Calculations on orthorhombic κ-Ga₂O₃ with DFT-r2SCAN yield a conventional cell volume of 406.0 Å³ and a number of atoms in the cell of 40.
Calculations on Sr₂Sb₂O₇ weberite with DFT-r2SCAN yield a conventional cell volume of 601.5 Å³ and a number of formula units Z of 4.
With DFT-r2SCAN, we obtain for Mn₂FePt₂CoAl₂ in P4̄m2, tetragonal (remark: doubtful) a conventional cell volume of 107.8 Å³ and a number of atoms in the cell of 8.
Calculations on TaOs₂In in Fm3̄m, cubic with MACE-MPA-0 (machine-learned potential) yield a conventional cell volume of 259.6 Å³ and a number of atoms in the cell of 16.
Calculations on Nd2NiSb2 in P63mc with r²SCAN+rVV10 yield a conventional cell volume (10 atoms) of 262.1 Å³ and a volume per atom of 26.21 Å³.
Calculations on MgTe in F4̄3m, cubic with DFT-PBEsol yield a conventional cell volume of 267.2 Å³, a number of formula units Z of 4 and a volume per atom of 33.40 Å³.
Calculations on Zn₄HgO₅ in I4/m, tetragonal with mBEEF yield a conventional cell volume of 218.8 Å³ and a number of formula units Z of 2.
Calculations on C14 Laves phase NbFe₂ in P6₃/mmc, hexagonal with MACE-MPA-0 (machine-learned potential) yield a conventional cell volume of 160.1 Å³ and a number of formula units Z of 4.
Calculations on BaMgAu in P4/nmm, tetragonal with DFT-r2SCAN yield a conventional cell volume (Z = 2) of 184.3 Å³ and a volume per atom of 30.72 Å³.
Calculations on CSn₉ in I4̄, tetragonal with SevenNet-l3i5 (machine-learned potential) yield a conventional cell volume (Z = 2) of 623.4 Å³.
With MACE-MPA-0 (machine-learned potential), we obtain for Ba2Zn3S5 in Cmmm a conventional cell volume (Z = 2) of 517.2 Å³.
With DFT-PBE, we obtain for Ni₂GaAl in P4/mmm, tetragonal a conventional cell volume of 49.06 Å³, a number of formula units Z of 1 and a volume per atom of 12.26 Å³.
Calculations on Zn₂SiO₄ in R3̄, rhombohedral with MACE-MPA-0 (machine-learned potential) yield a conventional cell volume (hexagonal axes) of 1639 Å³ and a number of formula units Z of 18.
With LDA+U, we obtain for Sr₂NiPtO₆ in P3̄m1, trigonal a conventional cell volume of 124.4 Å³ and a number of atoms in the cell of 10.
Calculations on Pb₂Si₄C₃Ge₃ in Cm, monoclinic with PET-OMat-S (machine-learned potential) yield a conventional cell volume (Z = 2) of 415.3 Å³.
Calculations on ordered Na₀.₅Li₁.₅PtBi in I4̄2d, tetragonal with DFT-r2SCAN yield a conventional cell volume of 578.6 Å³, a number of atoms in the cell of 32 and a volume per atom of 18.08 Å³.